crystal & symmetry & case & method & hydrolysis energy (forming NH3) [eV per H₂O] \\
\hline
scandium zinc nitride (Sc3ZnN) & Imma, orthorhombic & anion: N & DFT-r2SCAN & -3.47 \\